{"compound": "C16H10ClNO2", "space_group": "P-1", "method": "r2SCAN+rVV10", "CBM effective mass [m₀]": 11.00}